Calculated properties

Calculations on the La vacancy in AgLa3O6 (P2/m) (Wyckoff position 2n (0.39, 0.5, 0.23)) with r²SCAN with HSE06 band edges (remark: further charges may be stable) yield an ε(+1/0) − Ev of 1.10 eV, an Ec − ε(+1/0) of 1.36 eV, an ε(0/-1) − Ev of 1.51 eV, an Ec − ε(0/-1) of 0.96 eV, an ε(-1/-3) − Ev of 1.80 eV and an Ec − ε(-1/-3) of 0.66 eV. With HSE06, we obtain for the H interstitial in Ga3InO6 (P-1) an ε(+1/0) − Ev of 3.73 eV and an Ec − ε(+1/0) of 0.03 eV. With HSE06, we obtain for Hf on Zr's site in amorphous ZrSiO4 (mean over sites) (remark: this method failed its lab check; a learned potential made the glass) an ε(+1/0) − Ev of 0.67 eV and an Ec − ε(+1/0) of 4.90 eV. Calculations on Rh incorporated on the W sublattice in 2H-WSe2 with HSE06 yield an ε(+1/0) − Ev of 0.55 eV, an Ec − ε(+1/0) of 0.97 eV, an ε(0/-1) − Ev of 0.81 eV and an Ec − ε(0/-1) of 0.71 eV. With HSE06, we obtain for a native W interstitial in WLu2O6 (P212121) (remark: further charges may be stable; From another starting structure this defect rearranged the whole cell, so a lower form exists, its energies are upper limits, and its levels may be wrong) an ε(+1/0) − Ev of 4.08 eV and an Ec − ε(+1/0) of 0.88 eV.